amorphous Zn64In22Zr14 oxide
functional: r2SCAN+rVV10
remark: a learned potential made the glass; this method failed its lab check; its conductivities tend to be low
Allen–Feldman thermal conductivity κAF at T = 100 K: 0.486 W m-1 K-1
Allen–Feldman thermal conductivity κAF at T = 150 K: 0.636 W m-1 K-1
Allen–Feldman thermal conductivity κAF at T = 200 K: 0.736 W m-1 K-1
Allen–Feldman thermal conductivity κAF at T = 250 K: 0.804 W m-1 K-1
Allen–Feldman thermal conductivity κAF at T = 400 K: 0.905 W m-1 K-1
Allen–Feldman thermal conductivity κAF at T = 500 K: 0.934 W m-1 K-1

amorphous Hf72W28 oxide
functional: r2SCAN+rVV10
remark: a learned potential made the glass; this method failed its lab check; its conductivities tend to be low
Allen–Feldman thermal conductivity κAF at T = 600 K: 0.798 W m-1 K-1

a-Ge–Sb–Te–Se (26 at.% Ge, 29 at.% Sb, 24 at.% Te and 21 at.% Se)
functional: r2SCAN+rVV10
remark: a learned potential made the glass; this method failed its lab check; its conductivities tend to be low
Allen–Feldman thermal conductivity κAF at T = 100 K: 0.152 W m-1 K-1
Allen–Feldman thermal conductivity κAF at T = 150 K: 0.159 W m-1 K-1
Allen–Feldman thermal conductivity κAF at T = 200 K: 0.161 W m-1 K-1
Allen–Feldman thermal conductivity κAF at T = 250 K: 0.163 W m-1 K-1
Allen–Feldman thermal conductivity κAF at T = 400 K: 0.164 W m-1 K-1
Allen–Feldman thermal conductivity κAF at T = 500 K: 0.164 W m-1 K-1

amorphous silicon zirconium zinc oxide (Zr/(Si+Zr+Zn) = 0.23, Zn/(Si+Zr+Zn) = 0.11)
functional: r2SCAN+rVV10
remark: a learned potential made the glass; this method failed its lab check; its conductivities tend to be low
Allen–Feldman thermal conductivity κAF at T = 100 K: 0.403 W m-1 K-1
Allen–Feldman thermal conductivity κAF at T = 150 K: 0.539 W m-1 K-1
Allen–Feldman thermal conductivity κAF at T = 200 K: 0.631 W m-1 K-1
Allen–Feldman thermal conductivity κAF at T = 250 K: 0.698 W m-1 K-1
Allen–Feldman thermal conductivity κAF at T = 400 K: 0.819 W m-1 K-1
Allen–Feldman thermal conductivity κAF at T = 500 K: 0.864 W m-1 K-1

a-Ge–Te–Se (43 at.% Ge, 21 at.% Te and 36 at.% Se)
functional: r2SCAN+rVV10
remark: a learned potential made the glass; this method failed its lab check; its conductivities tend to be low
Allen–Feldman thermal conductivity κAF at T = 100 K: 0.151 W m-1 K-1
Allen–Feldman thermal conductivity κAF at T = 150 K: 0.160 W m-1 K-1
Allen–Feldman thermal conductivity κAF at T = 200 K: 0.163 W m-1 K-1
Allen–Feldman thermal conductivity κAF at T = 250 K: 0.165 W m-1 K-1
Allen–Feldman thermal conductivity κAF at T = 400 K: 0.167 W m-1 K-1
Allen–Feldman thermal conductivity κAF at T = 500 K: 0.167 W m-1 K-1

amorphous Si79P15Al6 oxide
functional: r2SCAN+rVV10
remark: a learned potential made the glass; the cells have voids; this method failed its lab check; its conductivities tend to be low
Allen–Feldman thermal conductivity κAF at T = 100 K: 0.448 W m-1 K-1
Allen–Feldman thermal conductivity κAF at T = 150 K: 0.623 W m-1 K-1
Allen–Feldman thermal conductivity κAF at T = 200 K: 0.745 W m-1 K-1
Allen–Feldman thermal conductivity κAF at T = 250 K: 0.833 W m-1 K-1
Allen–Feldman thermal conductivity κAF at T = 400 K: 0.990 W m-1 K-1
Allen–Feldman thermal conductivity κAF at T = 500 K: 1.05 W m-1 K-1

amorphous Si75La11Mg8K6 oxide
functional: r2SCAN+rVV10
remark: a learned potential made the glass; this method failed its lab check; its conductivities tend to be low
Allen–Feldman thermal conductivity κAF at T = 100 K: 0.402 W m-1 K-1
Allen–Feldman thermal conductivity κAF at T = 150 K: 0.547 W m-1 K-1
Allen–Feldman thermal conductivity κAF at T = 200 K: 0.648 W m-1 K-1
Allen–Feldman thermal conductivity κAF at T = 250 K: 0.720 W m-1 K-1
Allen–Feldman thermal conductivity κAF at T = 400 K: 0.850 W m-1 K-1
Allen–Feldman thermal conductivity κAF at T = 500 K: 0.897 W m-1 K-1

a-Ge–Sb–Te–Se (25 at.% Ge, 45 at.% Sb, 16 at.% Te and 14 at.% Se)
functional: r2SCAN+rVV10
remark: a learned potential made the glass; this method failed its lab check; its conductivities tend to be low
Allen–Feldman thermal conductivity κAF at T = 100 K: 0.149 W m-1 K-1
Allen–Feldman thermal conductivity κAF at T = 150 K: 0.155 W m-1 K-1
Allen–Feldman thermal conductivity κAF at T = 200 K: 0.158 W m-1 K-1
Allen–Feldman thermal conductivity κAF at T = 250 K: 0.159 W m-1 K-1
Allen–Feldman thermal conductivity κAF at T = 400 K: 0.160 W m-1 K-1
Allen–Feldman thermal conductivity κAF at T = 500 K: 0.161 W m-1 K-1

amorphous silicon magnesium aluminum oxide (Mg/(Si+Mg+Al) = 0.27, Al/(Si+Mg+Al) = 0.23)
functional: r2SCAN+rVV10
remark: a learned potential made the glass; this method failed its lab check; its conductivities tend to be low
Allen–Feldman thermal conductivity κAF at T = 100 K: 0.490 W m-1 K-1
Allen–Feldman thermal conductivity κAF at T = 150 K: 0.711 W m-1 K-1
Allen–Feldman thermal conductivity κAF at T = 200 K: 0.867 W m-1 K-1
Allen–Feldman thermal conductivity κAF at T = 250 K: 0.976 W m-1 K-1
Allen–Feldman thermal conductivity κAF at T = 400 K: 1.16 W m-1 K-1
Allen–Feldman thermal conductivity κAF at T = 500 K: 1.23 W m-1 K-1

amorphous hafnium yttrium zirconium magnesium oxide (Y/(Hf+Y+Zr+Mg) = 0.16, Zr/(Hf+Y+Zr+Mg) = 0.16, Mg/(Hf+Y+Zr+Mg) = 0.08)
functional: r2SCAN+rVV10
remark: a learned potential made the glass; this method failed its lab check; its conductivities tend to be low
Allen–Feldman thermal conductivity κAF at T = 100 K: 0.426 W m-1 K-1
Allen–Feldman thermal conductivity κAF at T = 150 K: 0.596 W m-1 K-1
Allen–Feldman thermal conductivity κAF at T = 200 K: 0.722 W m-1 K-1
Allen–Feldman thermal conductivity κAF at T = 250 K: 0.812 W m-1 K-1
Allen–Feldman thermal conductivity κAF at T = 400 K: 0.953 W m-1 K-1
Allen–Feldman thermal conductivity κAF at T = 500 K: 0.996 W m-1 K-1

a-SiZrON (34 at.% Si, 1.8 at.% Zr, 49.4 at.% O and 14.8 at.% N)
functional: r2SCAN+rVV10
remark: a learned potential made the glass; this method failed its lab check; its conductivities tend to be low
Allen–Feldman thermal conductivity κAF at T = 600 K: 1.20 W m-1 K-1

amorphous As2Te3
functional: r2SCAN+rVV10
remark: a learned potential made the glass; this method failed its lab check; its conductivities tend to be low
Allen–Feldman thermal conductivity κAF at T = 600 K: 0.130 W m-1 K-1

amorphous In90Sn10 oxide
functional: r2SCAN+rVV10
remark: a learned potential made the glass; this method failed its lab check; its conductivities tend to be low
Allen–Feldman thermal conductivity κAF at T = 600 K: 0.912 W m-1 K-1

amorphous zinc germanium oxide (Ge/(Zn+Ge) = 0.26)
functional: r2SCAN+rVV10
remark: a learned potential made the glass; this method failed its lab check; its conductivities tend to be low
Allen–Feldman thermal conductivity κAF at T = 100 K: 0.446 W m-1 K-1
Allen–Feldman thermal conductivity κAF at T = 150 K: 0.562 W m-1 K-1
Allen–Feldman thermal conductivity κAF at T = 200 K: 0.634 W m-1 K-1
Allen–Feldman thermal conductivity κAF at T = 250 K: 0.682 W m-1 K-1
Allen–Feldman thermal conductivity κAF at T = 400 K: 0.755 W m-1 K-1
Allen–Feldman thermal conductivity κAF at T = 500 K: 0.776 W m-1 K-1

amorphous Nb38Ti28W18Zr16 oxide
functional: r2SCAN+rVV10
remark: a learned potential made the glass; this method failed its lab check; its conductivities tend to be low
Allen–Feldman thermal conductivity κAF at T = 600 K: 0.881 W m-1 K-1

a-Si3C2 (mass density 2.468 g cm⁻³)
functional: r2SCAN+rVV10
remark: a learned potential made the glass; this method failed its lab check; its conductivities tend to be low
Allen–Feldman thermal conductivity κAF at T = 100 K: 0.413 W m-1 K-1
Allen–Feldman thermal conductivity κAF at T = 150 K: 0.625 W m-1 K-1
Allen–Feldman thermal conductivity κAF at T = 200 K: 0.766 W m-1 K-1
Allen–Feldman thermal conductivity κAF at T = 250 K: 0.858 W m-1 K-1
Allen–Feldman thermal conductivity κAF at T = 400 K: 0.991 W m-1 K-1
Allen–Feldman thermal conductivity κAF at T = 500 K: 1.03 W m-1 K-1